Calculated properties

| crystal | space group | system | theory | density of states within about 0.4 eV of the Fermi level [states/eV per atom] |
|---|---|---|---|---|
| monoclinic Nb6C5 | - | +1.2% [100] uniaxial strain | PBEsol | 0.351 |
| LuRu intermetallic | Pm-3m | - | LDA | 0.942 |